Simulation summary

Q: What does r²SCAN+U give for hexagonal BCoMnO5 (space group #186)?
A: The cell volume is 149.3 Å³, the number of formula units Z is 2 and the volume per atom is 9.330 Å³.

Task: estimate the HSE06+D3 result for orthorhombic CdCsDySe3 (space group #63).
Answer: cell volume (24 atoms) 710.9 Å³

Task: estimate the SCAN result for alpha-ThC2 (space group C2/c).
Answer: cell volume 186.7 Å³ and number of formula units Z 4

Task: estimate the PET-MAD-S 1.6+D3(BJ) (machine-learned potential) result for cubic BaS (barium sulfide) (space group #216).
Answer: cell volume 339.9 Å³ and number of formula units Z 4

Q: What does EAM (force field) give for PtTiAl3 (space group P3m1)?
A: The cell volume is 90.10 Å³ and the number of atoms in the cell is 5.

Task: estimate the PET-OMAD-S (machine-learned potential) result for rhombohedral AlGa3InP5 (space group #160).
Answer: cell volume (hexagonal axes, 30 atoms) 636.3 Å³

Q: What does r²SCAN+U give for orthorhombic CoIr2NiO6 (space group #47)?
A: The cell volume is 831.2 Å³ and the number of atoms in the cell is 80.

Q: What does r²SCAN give for orthorhombic GaY (space group #63)?
A: The cell volume (8 atoms) is 191.1 Å³.

Task: estimate the PET-OMat-S (machine-learned potential) result for TiTa4C4 (space group I4/m).
Answer: cell volume 219.9 Å³, number of atoms in the cell 18 and volume per atom 12.22 Å³

Task: estimate the r²SCAN result for tetragonal Al2InSc5 (space group #140).
Answer: cell volume 719.0 Å³ and number of atoms in the cell 32

Q: What does GGA-PBEsol give for hexagonal Cu3InPd2 (space group #189)?
A: The cell volume (Z = 1) is 84.48 Å³.

Q: What does GGA-PBEsol give for tetragonal Cu2Ge2Sr (space group #139)?
A: The cell volume (Z = 2) is 181.1 Å³.

Q: What does MACE-MPA-0 (machine-learned potential) give for Ta2C (space group Pnnm)?
A: The cell volume is 83.47 Å³, the number of atoms in the cell is 6 and the volume per atom is 13.91 Å³.

Task: estimate the r²SCAN result for RuAsSe (space group P21/c).
Answer: cell volume (12 atoms) 211.9 Å³

Task: estimate the r²SCAN result for cubic IrMgRhV (space group #216).
Answer: cell volume (Z = 4) 224.5 Å³

Task: estimate the GGA-PBEsol result for tetragonal AlCuNi (space group #107).
Answer: cell volume 70.32 Å³ and number of atoms in the cell 6

Q: What does r²SCAN+rVV10 give for hexagonal Ge2Sb2Te5 (space group P-3m1)?
A: The cell volume (Z = 1) is 269.6 Å³.

Q: What does r²SCAN give for orthorhombic CsHgSbTe3 (space group #31)?
A: The cell volume (24 atoms) is 1035 Å³.

Task: estimate the GGA-PBEsol result for La2Pd4Pt3AuAg2 (space group Pm).
Answer: cell volume (12 atoms) 217.8 Å³

Q: What does HSE give for monoclinic Al2AsGa4Sb5 (space group #5)?
A: The cell volume (Z = 2) is 670.1 Å³ and the volume per atom is 27.92 Å³.

Task: estimate the PBEsol+D3(BJ) result for cubic AsCsRb2 (space group #225).
Answer: cell volume (Z = 4) 556.2 Å³ and volume per atom 34.76 Å³

Q: What does GGA-PBEsol give for Sn2ZnSb2 (space group P3m1)?
A: The cell volume is 134.2 Å³, the number of formula units Z is 1 and the volume per atom is 26.84 Å³.

Q: What does r²SCAN give for cubic AgCu4Nd (space group #216)?
A: The cell volume (Z = 4) is 370.3 Å³.

Q: What does r²SCAN give for cubic GaMo3NPt (space group #198)?
A: The cell volume is 319.2 Å³ and the number of formula units Z is 4.

Q: What does r²SCANh give for CaPdO2 (space group I41/amd)?
A: The cell volume is 382.7 Å³ and the number of formula units Z is 8.

Task: estimate the PET-MAD-S 1.6 (machine-learned potential) result for tetragonal FrK2O4Ta (space group #121).
Answer: cell volume (Z = 2) 355.0 Å³

Q: What does GGA-PBEsol give for cubic CuMo6Pt (space group #200)?
A: The cell volume is 118.4 Å³ and the number of formula units Z is 1.

Q: What does r²SCAN give for Li2SnS3 (space group C2/c)?
A: The cell volume (Z = 8) is 876.0 Å³ and the volume per atom is 18.25 Å³.

Task: estimate the GGA-PBEsol result for MoPt2-type Pt2V.
Answer: cell volume (Z = 2) 84.79 Å³ and volume per atom 14.13 Å³

Task: estimate the GGA-PBE result for tetragonal Pb2STe (space group #123).
Answer: cell volume 127.7 Å³ and number of formula units Z 1

Q: What does LAK give for CsYHgSe3 (space group Cmcm)?
A: The cell volume (Z = 4) is 794.9 Å³ and the volume per atom is 33.12 Å³.

Task: estimate the BEEF-vdW result for chalcopyrite CuAlSe2 (space group I-42d).
Answer: cell volume 363.7 Å³, number of atoms in the cell 16 and volume per atom 22.73 Å³